{"formula": "ordered Mg₀.₅Cd₀.₅Se₀.₅S₀.₅", "sg": "Pmm2, orthorhombic", "xc": "r²SCAN", "mean Se–neighbor distance (6 nearest neighbors) [Å]": 2.735}